Simulation summary

MnO [R-3m] by PBEsol+U => unit-cell volume (hexagonal axes) 65.97 Å³, number of formula units Z 3
MgSr2Zn [P4/mmm] by PBEsol => cell volume 125.2 Å³, number of formula units Z 1, volume per atom 31.30 Å³
HfVN2 [Pmmn] by r²SCAN (remark: not the ground state; doubtful) => volume of the unit cell (8 atoms) 82.38 Å³
USrTl<sub>2</sub>Br<sub>8</sub> [P-1, #2] by r²SCAN+U => cell volume (Z = 1) 471.7 Å³